Computed values

Calculations on amorphous Si66Ca34 oxynitride with 52% N with r2SCAN+rVV10 (remark: a learned potential made the glass) yield an electronic dielectric constant of 3.38 and a static dielectric constant of 9.78.
Calculations on amorphous Hf56Al20Zr17Nb7 oxide with r2SCAN+rVV10 (remark: a learned potential made the glass) yield an electronic dielectric constant of 4.20 and a static dielectric constant of 18.1.
Calculations on a-B–Na–Si–Zn–O (24.4 at.% B, 7.6 at.% Na, 7.6 at.% Si, 2.5 at.% Zn and 58 at.% O) with r2SCAN+rVV10 (remark: a learned potential made the glass) yield an electronic dielectric constant of 2.29 and a static dielectric constant of 5.31.
Calculations on amorphous Zr49Si35Hf16 oxide with r2SCAN+rVV10 (remark: a learned potential made the glass) yield an electronic dielectric constant of 3.75 and a static dielectric constant of 14.9.
Calculations on a-GeSiSe (atomic ratio Ge:Si:Se = 50:11:39) with r2SCAN+rVV10 (remark: a learned potential made the glass) yield an electronic dielectric constant of 12.0 and a static dielectric constant of 19.1.